PBE+U predicts that Cr2S3O9 [P63/m, No. 176] has a cell volume V of 392.6 Å³, a number of formula units Z of 2 and a volume per atom of 14.02 Å³.